First-principles data

With r2SCAN, we obtain for Cu4AuGa2 in Immm a density of states at the Fermi level of 0.31 per eV per atom.
Calculations on Sr₂BiF₈ in Immm with r2SCAN yield a density of states at the Fermi level of 0.26 per eV per atom.